Simulation summary

r²SCAN+rVV10 predicts that AgK5O2S (space group #123) has a field gradient Vzz (S) of -0.22 ×10²¹ V/m², a field gradient's asymmetry (S) of 0.00, a quadrupole coupling size (S) of 0.375 MHz and a highest NQR line (S) of 0.187 MHz.
DFT-r2SCAN gives PdAu5Sn8 (space group I-4) a field gradient Vzz (Pd) of -0.87 ×10²¹ V/m², a field gradient's asymmetry (Pd) of 0.00, a quadrupole coupling size (Pd) of 13.9 MHz and a highest NQR line (Pd) of 4.17 MHz.
DFT-r2SCAN gives the palladium silver germanide Pd7AgGe2 (space group #139) a field gradient Vzz (Ag) of 0.93 ×10²¹ V/m², a field gradient's asymmetry (Ag) of 0.00, a field gradient Vzz (Ge) of -0.36 ×10²¹ V/m², a field gradient's asymmetry (Ge) of 0.00, a quadrupole coupling size (Ge) of 1.73 MHz and a highest NQR line (Ge) of 0.288 MHz.
r²SCAN+rVV10 gives ordered FrI0.5Br0.5 (space group #166) a field gradient Vzz (Br) of -0.74 ×10²¹ V/m², a field gradient's asymmetry (Br) of 0.00, a quadrupole coupling size (Br) of 5.52 MHz and a highest NQR line (Br) of 2.76 MHz.
DFT-r2SCAN predicts that RaScF5 (space group Cmcm) has a field gradient Vzz (Ra) of -22.5 ×10²¹ V/m², a field gradient's asymmetry (Ra) of 0.34, a field gradient Vzz (Sc) of 5.32 ×10²¹ V/m², a field gradient's asymmetry (Sc) of 0.55, a quadrupole coupling size (Sc) of 28.3 MHz and a highest NQR line (Sc) of 5.87 MHz.
DFT-r2SCAN predicts that the Sc-Mg-Ir-Ga compound Sc2MgIr4Ga (space group #123) has a field gradient Vzz (Mg) of 0.10 ×10²¹ V/m², a field gradient's asymmetry (Mg) of 0.00, a quadrupole coupling size (Mg) of 0.460 MHz and a highest NQR line (Mg) of 0.138 MHz.
r²SCAN+U gives the magnesium manganese oxide Mg2Mn3O8 (space group #186) a field gradient Vzz (Mn) of 5.85 ×10²¹ V/m², a field gradient's asymmetry (Mn) of 0.10, a quadrupole coupling size (Mn) of 46.7 MHz and a highest NQR line (Mn) of 14.0 MHz.
r²SCAN+rVV10 predicts that the cesium potassium indium arsenide CsK2InAs2 (space group #72) has a field gradient Vzz (Cs) of -16.2 ×10²¹ V/m², a field gradient's asymmetry (Cs) of 0.17, a quadrupole coupling size (Cs) of 1.35 MHz, a highest NQR line (Cs) of 0.287 MHz, a field gradient Vzz (K) of -3.22 ×10²¹ V/m² and a field gradient's asymmetry (K) of 0.38.